DFT (r2SCAN) gives Mg₂TeO₅ [C2/c] an elastic shear modulus of 74.7 GPa, a Young's modulus (Y) of 190 GPa, a Poisson coefficient of 0.27, a density ρ of 4.80 g/cm^3, an inverse volume compressibility of 139 GPa and a universal elastic anisotropy (AU) of 0.49.
DFT (r2SCAN) predicts that Y3Zn8 [Immm] has an elastic shear modulus of 36.3 GPa, a Young's modulus (Y) of 94.2 GPa, a Poisson coefficient of 0.30, a density ρ of 6.29 g/cm^3, an inverse volume compressibility of 74.9 GPa and a universal elastic anisotropy (AU) of 1.6.
r²SCAN+rVV10 gives YbIn₂Se₄ [Cccm] an elastic shear modulus of 18.4 GPa, a Young's modulus (Y) of 47.8 GPa, a Poisson coefficient of 0.30, a density ρ of 6.38 g/cm^3, an inverse volume compressibility of 38.6 GPa and a universal elastic anisotropy (AU) of 1.2.
DFT (r2SCAN) gives ZrMnCo₂Ir₂Al₂ [P-4m2] an elastic shear modulus of 95.5 GPa, a Young's modulus (Y) of 246 GPa, a Poisson coefficient of 0.29, a density ρ of 10.5 g/cm^3, an inverse volume compressibility of 195 GPa and a universal elastic anisotropy (AU) of 0.52.
DFT (r2SCAN) predicts that Ca₂AgIn [Pmma] has an elastic shear modulus of 11.6 GPa, a Young's modulus (Y) of 31.6 GPa, a Poisson coefficient of 0.37, a density ρ of 4.72 g/cm^3, an inverse volume compressibility of 39.2 GPa and a universal elastic anisotropy (AU) of 22.
DFT (r2SCAN) predicts that Ca₄LaPd₅ [P4/mmm] has an elastic shear modulus of 24.1 GPa, a Young's modulus (Y) of 64.0 GPa, a Poisson coefficient of 0.33, a density ρ of 6.21 g/cm^3, an inverse volume compressibility of 61.0 GPa and a universal elastic anisotropy (AU) of 0.05.
r²SCAN+rVV10 predicts that Na₃Ca₃AlAs₄ [P6₃mc] has an elastic shear modulus of 24.0 GPa, a Young's modulus (Y) of 60.4 GPa, a Poisson coefficient of 0.26, a density ρ of 3.15 g/cm^3, an inverse volume compressibility of 41.7 GPa and a universal elastic anisotropy (AU) of 0.10.
DFT (r2SCAN) predicts that FePd₂Se₂ [Ibam] has an elastic shear modulus of 33 GPa and a Young's modulus (Y) of 89 GPa.
DFT (r2SCAN) predicts that MnGa₂Se₂S₂ [P1] has an elastic shear modulus of 22.7 GPa, a Young's modulus (Y) of 57.6 GPa, a Poisson coefficient of 0.27, a density ρ of 4.20 g/cm^3, an inverse volume compressibility of 41.2 GPa and a universal elastic anisotropy (AU) of 1.1.
DFT (r2SCAN) gives Cs₄Sc₃O₆ [P-31m] an elastic shear modulus of 10 GPa and a Young's modulus (Y) of 28 GPa.
DFT (r2SCAN) gives SrPdGa₂Si [Imm2] an elastic shear modulus of 39.4 GPa, a Young's modulus (Y) of 102 GPa, a Poisson coefficient of 0.29, a density ρ of 6.20 g/cm^3, an inverse volume compressibility of 80.5 GPa and a universal elastic anisotropy (AU) of 0.10.
r²SCAN+U gives CaFeF₅ [P2₁/c] an elastic shear modulus of 28.9 GPa, a Young's modulus (Y) of 73.9 GPa, a Poisson coefficient of 0.28, a density ρ of 3.19 g/cm^3, an inverse volume compressibility of 53.9 GPa and a universal elastic anisotropy (AU) of 2.7. Experimentally, CaFeF5 (P21/c) has a density of 3.22 g/cm³.
DFT (r2SCAN) predicts that Y₅Rh₄Au [P4/mmm] has an elastic shear modulus of 36.6 GPa, a Young's modulus (Y) of 98.9 GPa, a Poisson coefficient of 0.35, a density ρ of 8.50 g/cm^3, an inverse volume compressibility of 111 GPa and a universal elastic anisotropy (AU) of 0.13.
r²SCAN+rVV10 gives Tl₂SiTe₄ [Pnma] an elastic shear modulus of 11 GPa and a Young's modulus (Y) of 29 GPa.
DFT (r2SCAN) gives calcium oxide [P6₃/mmc] an elastic shear modulus of 71.2 GPa, a Young's modulus (Y) of 177 GPa, a Poisson coefficient of 0.24, a density ρ of 3.38 g/cm^3, an inverse volume compressibility of 115 GPa and a universal elastic anisotropy (AU) of 0.19. In the lab, CaO (Fm-3m) shows a shear modulus of 81 GPa, a Young's modulus of 181 GPa (polycrystal, 273 K) and a bulk modulus of 114 GPa (298 K, crystalline). In the lab, CaO (lime, cubic, Fm-3m) shows a density of 3.4 g/cm³. In the lab, CaO (rock salt, Fm-3m) shows a Poisson's ratio of 0.218 (298 K, Hill average of single-crystal constants, pulse ultrasonics).
DFT (r2SCAN) predicts that alpha-NbPd₃ has an elastic shear modulus of 86.5 GPa, a Young's modulus (Y) of 229 GPa, a Poisson coefficient of 0.32, a density ρ of 11.2 g/cm^3, an inverse volume compressibility of 217 GPa and a universal elastic anisotropy (AU) of 0.69.
DFT (r2SCAN) predicts that Zr₆As₂S [C2/m] has an elastic shear modulus of 57.1 GPa, a Young's modulus (Y) of 149 GPa, a Poisson coefficient of 0.31, a density ρ of 6.70 g/cm^3, an inverse volume compressibility of 125 GPa and a universal elastic anisotropy (AU) of 1.6.
DFT (r2SCAN) predicts that TiMn4Ga [C2/m] has an elastic shear modulus of 60.7 GPa, a Young's modulus (Y) of 148 GPa, a Poisson coefficient of 0.22, a density ρ of 6.40 g/cm^3, an inverse volume compressibility of 86.4 GPa and a universal elastic anisotropy (AU) of 2.2.
DFT (r2SCAN) gives Cu₂SiO₃ [Cmc2₁] an elastic shear modulus of 16 GPa and a Young's modulus (Y) of 45 GPa.
r²SCAN+rVV10 predicts that Ta2PdS6 [C2/m] has an elastic shear modulus of 27.6 GPa, a Young's modulus (Y) of 69.7 GPa, a Poisson coefficient of 0.26, a density ρ of 6.25 g/cm^3, an inverse volume compressibility of 34.3 GPa and a universal elastic anisotropy (AU) of 4.9.
DFT (r2SCAN) gives aluminum vanadate [Cmm2] an elastic shear modulus of 116 GPa and a Young's modulus (Y) of 293 GPa.
DFT (r2SCAN) gives LaSeI [R-3m] an elastic shear modulus of 6 GPa and a Young's modulus (Y) of 17 GPa.
DFT (LDA) gives NdFeGe₂ [P2₁/m] an elastic shear modulus of 66 GPa and a Young's modulus (Y) of 167 GPa.
r²SCAN+rVV10 predicts that C₁₂H₁₆N₄NiO₄S [C2/c] has an elastic shear modulus of 7.0 GPa, a Young's modulus (Y) of 18.6 GPa, a Poisson coefficient of 0.33, a density ρ of 1.74 g/cm^3, an inverse volume compressibility of 16.5 GPa and a universal elastic anisotropy (AU) of 2.8.
DFT (r2SCAN) predicts that Ti₂ZnC MAX phase has an elastic shear modulus of 75.3 GPa, a Young's modulus (Y) of 190 GPa, a Poisson coefficient of 0.26, a density ρ of 5.25 g/cm^3, an inverse volume compressibility of 131 GPa and a universal elastic anisotropy (AU) of 0.88.
DFT (r2SCAN) predicts that LiIrF₆ [R-3] has an elastic shear modulus of 17 GPa and a Young's modulus (Y) of 40 GPa.
DFT (r2SCAN) predicts that KMoO₃ [Cmmm] has an elastic shear modulus of 54 GPa and a Young's modulus (Y) of 139 GPa.
r²SCAN+rVV10 gives Sr₄Sb₂Te [I-42d] an elastic shear modulus of 23 GPa and a Young's modulus (Y) of 57 GPa.
r²SCAN+rVV10 gives C4H10N16O8 [P-1] an elastic shear modulus of 8.7 GPa, a Young's modulus (Y) of 23.1 GPa, a Poisson coefficient of 0.33, a density ρ of 1.94 g/cm^3, an inverse volume compressibility of 19.4 GPa and a universal elastic anisotropy (AU) of 7.1.
DFT (r2SCAN) predicts that YCu₄Si₂ [Cmmm] has an elastic shear modulus of 67.6 GPa, a Young's modulus (Y) of 173 GPa, a Poisson coefficient of 0.28, a density ρ of 6.55 g/cm^3, an inverse volume compressibility of 131 GPa and a universal elastic anisotropy (AU) of 0.74.
r²SCAN+U gives Sr₂ZrMoO₆ [P2₁/c] an elastic shear modulus of 80.9 GPa, a Young's modulus (Y) of 209 GPa, a Poisson coefficient of 0.29, a density ρ of 5.68 g/cm^3, an inverse volume compressibility of 167 GPa and a universal elastic anisotropy (AU) of 0.23.
DFT (r2SCAN) predicts that BaSn₂F₆ [C2/c] has an elastic shear modulus of 12.8 GPa, a Young's modulus (Y) of 33.5 GPa, a Poisson coefficient of 0.31, a density ρ of 5.20 g/cm^3, an inverse volume compressibility of 24.3 GPa and a universal elastic anisotropy (AU) of 2.8.